Simulation summary

DFT (r2SCAN) predicts that monoclinic MnPt$_{2}$Au$_{6}$ intermetallic (C2/m) has a unit cell volume (18 atoms) of 300.6 Å³. DFT-PBE gives rhombohedral K$_{2}$TeBr$_{3}$I$_{3}$ (R3m) a cell volume (hexagonal axes, 27 atoms) of 1159 Å³. r²SCAN+rVV10 predicts that tetragonal Cs$_{3}$PdF$_{5}$ (cesium palladium fluoride) (P4/mbm) has a unit cell volume of 397.6 Å³, a number of formula units Z of 2 and a volume per atom of 22.09 Å³. DFT (LDA) gives 1T-tantalum diselenide (P-3m1) a unit-cell volume of 61.00 Å³ and a number of atoms in the cell of 3. DFT (r2SCAN) predicts that C49 TiSi2 (Cmcm) has a unit cell volume (12 atoms) of 169.9 Å³ and a volume per atom of 14.16 Å³. DFT (LDA) gives hexagonal germanium carbide (P6$_{3}$/mmc) a cell volume V of 61.26 Å³ and a number of atoms in the cell of 4. DFT-PBEsol gives rhombohedral NaLiTaNbO$_{6}$ (R3) a conventional cell volume (hexagonal axes, 30 atoms) of 340.4 Å³ and a volume per atom of 11.35 Å³. DFT (LDA) gives cubic KRbAu$_{2}$ intermetallic (Fm-3m) a cell volume V of 446.0 Å³ and a number of atoms in the cell of 16. DFT (r2SCAN) gives tetragonal CuGaSn intermetallic (P4/nmm) a unit-cell volume of 114.1 Å³ and a number of atoms in the cell of 6. PET-OMat-S+D3(BJ) (machine-learned potential) gives Cu4In4TeSe3S4 (P1) a volume of the unit cell (16 atoms) of 369.5 Å³. PET-OMat-S (machine-learned potential) predicts that MgNi5Al2 (I4/mmm) has a cell volume of 192.5 Å³, a number of atoms in the cell of 16 and a volume per atom of 12.03 Å³. MACE-MPA-0+D3(BJ) (machine-learned potential) predicts that tetragonal Hf$_{2}$ZrSiO$_{8}$ (I-4) has a unit-cell volume of 256.7 Å³ and a number of atoms in the cell of 24. PET-MAD-S 1.6+D3(BJ) (machine-learned potential) gives monoclinic Bi$_{2}$Se$_{2}$S (C2/m) a volume of the conventional unit cell (10 atoms) of 276.8 Å³. PET-OMat-S (machine-learned potential) predicts that monoclinic zinc metavanadate (C2) has a unit-cell volume (18 atoms) of 261.9 Å³. PET-MAD-S 1.6 (machine-learned potential) predicts that HfZnAl2 (Cmmm) has a unit-cell volume (8 atoms) of 130.1 Å³. MACE-MPA-0 (machine-learned potential) predicts that hexagonal ScV$_{3}$As$_{5}$ (scandium vanadium arsenide) (P-62m) has a unit cell volume (Z = 1) of 227.5 Å³. PET-MAD-S 1.6 (machine-learned potential) gives orthorhombic Hf$_{3}$ZrN$_{4}$ (hafnium zirconium nitride) (Cmmm) a unit cell volume of 188.2 Å³ and a number of formula units Z of 2. DFT (r2SCAN) predicts that tetragonal Mg$_{4}$ZnO$_{5}$ (magnesium zinc oxide) (I4/m) has a unit-cell volume of 188.3 Å³ and a number of formula units Z of 2. DFT (r2SCAN) gives trigonal Ag$_{2}$AuI$_{3}$ (silver gold iodide) (P3m1) a unit cell volume of 209.4 Å³ and a number of formula units Z of 1. PBEsol0 gives tetragonal ZnGa$_{2}$ZrN$_{4}$ (zinc gallium zirconium nitride) (I-4) a unit cell volume of 195.2 Å³, a number of formula units Z of 2 and a volume per atom of 12.20 Å³. DFT (r2SCAN) predicts that Sn2C5Si (P3m1) has a cell volume of 99.00 Å³ and a number of formula units Z of 1. PET-OMat-S (machine-learned potential) gives orthorhombic Mg$_{2}$HgZnSe$_{4}$ (magnesium mercury zinc selenide) (Pmm2) a cell volume V (8 atoms) of 215.6 Å³. DFT (r2SCAN) gives trigonal KNb$_{24}$C$_{12}$O$_{8}$ (P-3m1) a conventional cell volume (45 atoms) of 648.5 Å³. DFT (r2SCAN) gives rhombohedral Mg$_{3}$Ir$_{2}$In$_{2}$ intermetallic (R-3m) a volume of the unit cell (hexagonal axes) of 392.9 Å³ and a number of formula units Z of 3. DFT-PBE gives trigonal In$_{3}$P$_{2}$As (P3m1) a cell volume (6 atoms) of 164.9 Å³. DFT-PBEsol predicts that Ca4P2O (I4/mmm) has a cell volume (14 atoms) of 296.5 Å³ and a volume per atom of 21.18 Å³. DFT-PBEsol gives Sr2Au2CoO2Se2 (I4/mmm) a volume of the conventional unit cell of 310.5 Å³ and a number of formula units Z of 2. DFT-PBEsol gives monoclinic Zn$_{2}$SeS (Cm) a unit cell volume of 497.6 Å³ and a number of formula units Z of 6. MACE-MPA-0 (machine-learned potential) gives tetragonal TlGaTeSe (P4/mbm) a cell volume of 488.6 Å³ and a number of formula units Z of 4. rigid-ion Morse (force field) predicts that monoclinic SrCaSn$_{3}$O$_{8}$ (strontium calcium tin oxide) (Cm) has a unit-cell volume of 378.1 Å³ and a number of atoms in the cell of 26. DFT-PBE gives Pb3MgSe4 (R-3m) a unit cell volume (hexagonal axes) of 665.3 Å³ and a number of atoms in the cell of 24. DFT (r2SCAN) predicts that AuAgO2 (R-3m) has a unit cell volume (hexagonal axes) of 183.0 Å³ and a number of atoms in the cell of 12.